* MgSi3/amorphous HfO2 interface: r2SCAN with HSE06 band edges (remark: a learned potential made the glass; doubtful) hole injection barrier 4.504 eV
* crystalline Nb3MoC4/amorphous HfO2 interface: r2SCAN with HSE06 band edges (remark: a learned potential made the glass; doubtful) hole injection barrier 3.675 eV
* WSi/amorphous ZrO2 interface: r2SCAN with HSE06 band edges (remark: a learned potential made the glass; doubtful) hole injection barrier 3.82 eV
* Sr3Cd/amorphous Al2O3 interface: r2SCAN with HSE06 band edges (remark: a learned potential made the glass; doubtful) hole injection barrier 5.155 eV
* crystalline MoNbN2/amorphous ZrO2 interface, with 2 O/nm² at the interface: r2SCAN with HSE06 band edges (remark: a learned potential made the glass; doubtful) hole injection barrier 3.561 eV
* Ba3Ti on amorphous HfO2: r2SCAN with HSE06 band edges (remark: a learned potential made the glass; doubtful) hole injection barrier 4.612 eV
* amorphous Ta0.8Y0.2O2.3 in contact with GaN: r2SCAN with hybrid band edges (remark: a learned potential made the glass) hole barrier height 1.093 eV
* Ca3Ta/amorphous Al2O3 interface: r2SCAN with HSE06 band edges (remark: a learned potential made the glass; doubtful) hole injection barrier 5.055 eV